With DD-RSH-CAM, we obtain for Fe at the In position in zinc-blende indium phosphide an emission bandwidth at 300 K for electron capture by a center of charge 0 of 0.33 eV.
With r2SCAN+rVV10, we obtain for C30H24Cl6N4O8Zn2 (P-1) a mean atomic volume of 11.1 Å3/atom.
With DFT-PBEsol, we obtain for a neutral vacancy on the W sublattice (site 1 of 2) in W₂TiVO₈ (Imm2, #44) (36-atom cell) an electronic density of states near the Fermi level (within about 0.4 eV) of 0.390 states/eV per atom, a spin polarisation of the electronic states near the Fermi level of 23.53 %, a net spin magnetisation per cell of 4.743 μ_B and a maximum local spin moment of 1.356 μ_B.
With DFT-r2SCAN, we obtain for HgSiSe (P3m1, #156) (at 2 GPa) a mean atomic volume of 21.9 Å3/atom.
Calculations on a neutral Sr vacancy in Ba3SrBiO6 (R-3) (Sr-rich) with DFT-r2SCAN yield a ΔM_tot of 0.0 μ_B.
Calculations on a neutral vacancy on the P sublattice in SrCaZnPAs (Cmc2₁, #36) (30-atom cell) with DFT-PBEsol yield a calculated width of the largest electronic gap close to EF of 0.644 eV and a calculated energy separation between the highest filled and lowest empty states of 0.000 eV.
With DFT-r2SCAN, we obtain for Ba₃MgPtO₆ (R3̄c, #167) (at 300 K) a lattice contribution to the thermal conductivity parallel to a of 4.2 W/m-K, a lattice thermal conductivity along the b axis of 4.2 W/m-K and a lattice part of the thermal conductivity along c of 6.4 W/m-K.
With DFT-PBEsol, we obtain for ordered Ba₁.₅Sr₀.₅ZnBiSb (Pm, #6) an electronic density of states near the Fermi level (within about 0.2 eV) of 0.140 states/eV per atom, a polycrystalline shear modulus in the Voigt-Reuss-Hill approximation of 13.56 GPa, a Young's modulus (Voigt–Reuss–Hill average) of 35.83 GPa, a νH of 0.321, an aggregate compressional wave velocity VP of 2.887 km/s and an isotropic aggregate VS of 1.482 km/s.
With r2SCAN+rVV10, we obtain for ordered Ba₀.₅Ca₀.₅Te (Pmmn, #59) a Ca NQCC (absolute value) of 1.47 MHz and a highest NQR transition frequency for Ca of 0.313 MHz.
Calculations on La₅U₂S₁₂ (C2/m, #12) with r2SCAN+rVV10 yield a U-projected spin moment magnitude from a calculation with spin-orbit coupling of 1.39 μ_B.
Calculations on KCa₄Hg₂TlC₁₆ (P3m1, #156) with r2SCAN+rVV10 yield a compression modulus of 69 GPa.
With r2SCAN+rVV10, we obtain for Y2GeSe (R-3m) a modulus of rigidity of 47.8 GPa, a Young's modulus of 118 GPa, a Poisson coefficient of 0.23, a crystallographic density Dx of 5.51 g cm⁻³, a hydrostatic bulk modulus of 72.5 GPa and an AU of 0.59.
With DFT-r2SCAN, we obtain for La₃FeSiS₇ (P6₃, #173) a maximum sphere-projected spin moment of 2.86 μ_B, a mean spin-splitting energy over the uppermost 1 eV of the occupied bands of 0.008 eV, a mean spin-splitting energy over the first 1 eV of the unoccupied bands of 0.009 eV and an energy of the lowest competing magnetic order relative to the lowest altermagnetic order of 0.0 meV per magnetic atom.
With DFT-r2SCAN, we obtain for Sc₂OsAu (P4/mmm, #123) a mean atomic volume of 17.9 Å3/atom.
With r2SCAN+rVV10, we obtain for Th3P4-type Th₃As₄ (at 300 K) a phonon frequency below which 50% of the heat is carried of 53 cm^-1 and a phonon frequency below which 90% of the heat is carried of 106 cm^-1.
With DFT-PBEsol, we obtain for ordered Ge₂.₅Si₀.₅N₄ (F4̄3m, #216) a compression modulus of 248 GPa.
With r2SCAN+D3(BJ), we obtain for PtNO₂F₆ (Cmmm, #65) (at 1.5 GPa) a magnetic moment per atom of 0.10 μB/atom.
Calculations on MgMn₁₀N₈ (C2/m, #12) with DFT-r2SCAN yield a maximum sphere-projected spin moment of 3.31 μ_B.
Calculations on holes in CuAu-ordered Ga2AsP (P-4m2) with HSE06 + spin-orbit coupling yield a peak thermoelectric power factor per relaxation time at 300 K for a thermopower magnitude of 100 μV/K or more of 7.7 ×10¹⁰ W/(m K² s) and a peak thermoelectric power factor per relaxation time at 600 K for a thermopower magnitude of 100 μV/K or more of 33 ×10¹⁰ W/(m K² s).
With r2SCAN with HSE06 band edges, we obtain for a film of NbSi₂ on CdS(0001) (remark: this method failed a lab check: a barrier's change between two contacts on one III–V crystal; this method failed a lab check: a barrier's change between two nitrides or other such compounds on Si or Ge) a Schottky barrier Φn of -0.177 eV and a Schottky barrier Φp of 2.34 eV.
With DFT-r2SCAN, we obtain for high-temperature Ru₂Ge₃ (1 0 0) (terminated by Ge over Ge and 2 Ru) an electron work function of 4.79 eV.
Calculations on He interstitial migration in 3C-silicon carbide (neutral charge state) with DFT-r2SCAN yield a migration energy (Em) for three-dimensional transport of 1.57 eV.
Calculations on La3Co3Ga (Cmcm) with DFT-r2SCAN yield an EFG Vzz (Ga) of -5.93 ×10²¹ V/m², an asymmetry parameter of the electric field gradient at Ga of 0.78, a Ga NQCC (absolute value) of 24.5 MHz and a highest NQR transition frequency for Ga of 13.4 MHz.
Calculations on La₂YSnC (P4/mmm, #123) with DFT-r2SCAN yield a minimum Y–C interatomic distance of 2.47 Å, a minimum La–C interatomic distance of 2.61 Å and a minimum La–Sn interatomic distance of 3.59 Å.